ScIn₃C₃ in P6₃/mmc, No. 194 by r²SCAN+rVV10 → unit-cell volume (14 atoms) 214.5 Å³, volume per atom 15.32 Å³
CsKPt3Se4 in Fmm2 by DFT-PBEsol → unit-cell volume 993.8 Å³, number of formula units Z 4
simple cubic Bi by DFT-r2SCAN → unit-cell volume 34.48 Å³, number of atoms in the cell 1
InGeS in R-3m, No. 166 by r²SCAN+rVV10 → unit-cell volume (hexagonal axes, 18 atoms) 455.0 Å³
ordered Sn₀.₂₅Si₀.₂₅Ge₀.₅ in P3m1, No. 156 by DFT (LDA) → unit-cell volume (12 atoms) 285.6 Å³, volume per atom 23.80 Å³
CuCo in P3m1, No. 156 by PET-OMat-S (machine-learned potential) → unit-cell volume 45.29 Å³, number of atoms in the cell 4
Ga₃PAs₂ in P3m1, No. 156 by DFT (LDA) → unit-cell volume (Z = 1) 128.1 Å³, volume per atom 21.36 Å³
TiSiTe₆ in C2/m, No. 12 by r²SCAN+rVV10 → unit-cell volume 937.9 Å³, number of atoms in the cell 32
Sn₄As₃ in R-3m, No. 166 by vdW-DF3-opt2 → unit-cell volume (hexagonal axes) 535.5 Å³, number of formula units Z 3, volume per atom 25.50 Å³
CoCu₂ in Fm-3m, No. 225 by TPSS → unit-cell volume 166.0 Å³, number of atoms in the cell 12
Mn2FeCo2IrAl2 in P-4m2 by DFT-r2SCAN → unit-cell volume (Z = 1) 99.28 Å³, volume per atom 12.41 Å³
AlBr₃ in C2/m, No. 12 by PET-OMAD-S+D3(BJ) (machine-learned potential) → unit-cell volume 404.3 Å³, number of atoms in the cell 16
CuHg3AlO5 in P21 by DFT-r2SCAN → unit-cell volume 560.8 Å³, number of atoms in the cell 40
Ba4PdO6 in R-3c by DFT-r2SCAN → unit-cell volume (hexagonal axes, 66 atoms) 1151 Å³
RhAgCu4 in R-3m by DFT-PBEsol → unit-cell volume (hexagonal axes) 275.4 Å³, number of atoms in the cell 18
YGa₂AlN₄ in I-4m2, No. 119 by PET-OMAD-S (machine-learned potential) → unit-cell volume (16 atoms) 171.7 Å³
KP₇ in P2₁/m, No. 11 by r²SCAN+rVV10 → unit-cell volume (Z = 2) 417.6 Å³
SnGe₃ in R3m, No. 160 by PET-OMAD-S (machine-learned potential) → unit-cell volume (hexagonal axes) 308.4 Å³, number of formula units Z 3
CrNiSe₂ in P-3m1, No. 164 by MACE-MPA-0 (machine-learned potential) → unit-cell volume 67.51 Å³, number of atoms in the cell 4, volume per atom 16.88 Å³
V₂TiGa₂ in P4/mbm, No. 127 by HSE12s → unit-cell volume (10 atoms) 144.5 Å³, volume per atom 14.45 Å³
RaCe₂VO₅ in Immm, No. 71 by r²SCAN+U → unit-cell volume 280.4 Å³, number of atoms in the cell 18, volume per atom 15.58 Å³
Rh₄Zn₃As in Im-3m, No. 229 by r²SCAN+rVV10 → unit-cell volume (Z = 2) 212.2 Å³
HgS in Cm by DFT-PBEsol → unit-cell volume 613.0 Å³, number of atoms in the cell 24
Ta5Co4Mo in P4/mmm by DFT-HSE06 → unit-cell volume (Z = 1) 144.3 Å³
KLaGeO₄ in P4/nmm, No. 129 by DFT-r2SCAN → unit-cell volume (Z = 2) 191.1 Å³
NpB₂C in R-3m, No. 166 by DFT-PBEsol → unit-cell volume (hexagonal axes) 383.7 Å³, number of atoms in the cell 36
CdZnO₂ in P4/mmm, No. 123 by rev-vdW-DF2 → unit-cell volume 49.11 Å³, number of formula units Z 1
Ta₃Ru in P4/mmm, No. 123 by r²SCAN+rVV10 → unit-cell volume 66.64 Å³, number of formula units Z 1, volume per atom 16.66 Å³
Li₂PdSn in F-43m, No. 216 by DFT-r2SCAN → unit-cell volume (16 atoms) 254.2 Å³
Ca₄B₂O₆BrCl in P3m1, No. 156 by r²SCAN+D3(BJ)-ATM → unit-cell volume (14 atoms) 215.0 Å³, volume per atom 15.36 Å³
ReVS3Se in P3m1 by HSE06+D3(BJ) → unit-cell volume 95.26 Å³, number of atoms in the cell 6, volume per atom 15.88 Å³
Mn4Fe8NiPd in C2 by DFT-PBEsol (remark: doubtful) → unit-cell volume (28 atoms) 301.5 Å³, volume per atom 10.77 Å³